SnBi2As3 in I4/mmm | r2SCAN+rVV10 | DOS at EF with SOC 0.52 per eV per atom
La2NiAu3Ga4 in P-4m2 | r2SCAN | calculated energy band gap 0.00 eV
ordered Ag₂Te₀.₇₅Se₀.₂₅ in P1 | r2SCAN with spin–orbit coupling (remark: The undoped crystal's own electrons and holes change the coefficient by 10 μV/K or more up to 10¹⁹ per cm³ at 600 K and up to 10²⁰ at 900 K, and the second set's often at heavier doping and lower temperature too. Those values, of which some even have their sign reversed, hang on the gap, and on giving electrons and holes the same relaxation time. r2SCAN usually makes a gap too narrow. HSE06 gives these bands a gap of 0.56 eV) | intrinsic Seebeck coefficient at room temperature with DOS scattering -530 uV/K | intrinsic Seebeck coefficient at 600 K with DOS scattering -280 uV/K | intrinsic Seebeck coefficient at 900 K with DOS scattering -194 uV/K
BaPdPtSn in R3m | r2SCAN | DOS at EF with SOC 0.57 per eV per atom
InSb₃STe₅ in Cm | HISS+SOC | calculated energy band gap 0.59 eV
SiP₂O₇ in P6₃/m, holes | r2SCAN with spin–orbit coupling | thermopower at 600 K for a doping level of 1e+18 cm⁻³ 801 uV/K | thermopower at 600 K for a doping level of 1e+19 cm⁻³ 603 uV/K | thermopower at 600 K for a doping level of 1e+20 cm⁻³ 405 uV/K | thermopower at 600 K for a doping level of 1e+21 cm⁻³ 210 uV/K
PrHI₂ in R3m | HSE06 (remark: 4f levels left out) | calculated direct gap Eg^dir 3.92 eV | calculated electronic band gap Eg with SOC included 3.49 eV | calculated minimum direct band gap with spin-orbit coupling 3.76 eV
Eu₃Pd₂ in R3̄ | r2SCAN | unscreened Drude plasma frequency ħω_p 1.91 eV | lowest unscreened intraband plasma energy over electric-field directions 1.79 eV | energy of the lowest plasmon mode 10.20 eV | plasmonic quality factor −ε1/ε2 at 633 nm 0.17 | solar absorptance of an opaque sample 47 % | luminous transmittance T_lum for a 10 nm thin film 34 %
MnPaO₃ in R3̄c | r2SCAN+U | volume 14.8 Å^3/atom
MgCd₂Se₃ in Imm2 | r2SCAN with spin–orbit coupling | S_undoped(900 K) -676 uV/K
BaSbO(BO₃) in Pnma, holes | HSE06 with spin–orbit coupling | thermopower at 600 K for a doping level of 1e+18 cm⁻³ 786 uV/K | thermopower at 600 K for a doping level of 1e+19 cm⁻³ 587 uV/K | thermopower at 600 K for a doping level of 1e+20 cm⁻³ 388 uV/K | thermopower at 600 K for a doping level of 1e+21 cm⁻³ 186 uV/K
Cs₂OsO₄ in Cmcm | r2SCAN+rVV10 | magnetization M 0.00 μB/atom
TlAgAlF₇ in Imma | HSE06 | calculated direct gap Eg^dir 2.71 eV
AlB2-type yttrium disilicide (101̄1) deposited on hafnium oxide (010) [Pbca] | r2SCAN+rVV10 with HSE06 band edges (remark: this method failed a lab check: a barrier's change between two metals on one substrate) | φBn 1.39 eV | φBp 4.62 eV
ordered AlTeCl₀.₅Br₀.₅ in Cm | rVV10 (remark: without LO-TO splitting) | highest phonon wavenumber at q = 0 (without LO–TO splitting) 490 cm^-1
Rb₂MnZr₃S₈ in R3m | r2SCAN+rVV10 | effective mass of electrons 1.00 m₀
amorphous In–Ga–Zn–O (14.3 at.% In, 14.3 at.% Ga, 14.3 at.% Zn and 57.1 at.% O), V_Zn center, average over sites | r2SCAN (remark: the same calculation in HSE06 failed its lab check; a learned potential made the glass) | (0/-) acceptor level above the valence band 0.67 eV | (-/2-) double acceptor level above the valence band 0.58 eV | (0/2-) transition level above the valence band 0.62 eV
amorphous Ge–O (33.3 at.% Ge and 66.7 at.% O), Nb_Ge center | HSE06 (remark: this method failed its lab check; a learned potential made the glass; often metastable) | standard deviation of the (0/-1) charge transition level above the VBM across sites 0.86 eV
BeCd₄Te₅ in Imm2, neutral V_Te center (next to 1 Be), supercell of 30 atoms | GW (G0W0@r2SCAN) | calculated largest spacing between adjacent energy levels near the Fermi level 1.865 eV | calculated highest occupied to lowest unoccupied eigenvalue gap 1.865 eV
CuSb₂Xe₄F₂₀ in I4̄ | r2SCAN+U+rVV10 | saturation magnetisation μ_0M_s 0.025 T
junction between In₀.₅₆₂₅Ga₀.₄₃₇₅As₀.₅P₀.₅ and In₀.₉₃₇₅Ga₀.₀₆₂₅P (substrate: InP(001)) | HSE06 with spin–orbit coupling | conduction band offset ΔEc (positive if lower in In₀.₅₆₂₅Ga₀.₄₃₇₅As₀.₅P₀.₅) 0.096 eV | valence band offset ΔEv (positive if lower in In₀.₉₃₇₅Ga₀.₀₆₂₅P) 0.270 eV | calculated bandgap of In₀.₅₆₂₅Ga₀.₄₃₇₅As₀.₅P₀.₅ 1.000 eV | calculated bandgap of In₀.₉₃₇₅Ga₀.₀₆₂₅P 1.365 eV
HgBiSbF₈ in Cm | AM05 | effective mass of electrons 1.49 m₀
Mo3ReO12 in P1 | r2SCAN+U | calculated density 5.14 g/cm³ | ΔE vs. competing phases 12 meV/atom | density of states at the Fermi energy 0.07 per eV per atom
AgRuO₃ in R3̄ | r2SCAN | Ag 4d electron count per atom (filled states) 9.8 | occupied Ag 4d band centre relative to the VBM -2.40 eV | Ru 4d electron count per atom (filled states) 5.6 | occupied Ru 4d band centre relative to the VBM -4.43 eV | O 2p electron count per atom (filled states) 4.9 | occupied O 2p band centre relative to the VBM -4.19 eV